compound  symmetry  functional  result
ScSiGeNbO8  I-4m2  MACE-MPA-0 (machine-learned potential)  conventional cell volume (Z = 2) 270.7 Å³; volume per atom 11.28 Å³
TiCu6Al6  Immm  PBEsol  unit cell volume (Z = 2) 348.7 Å³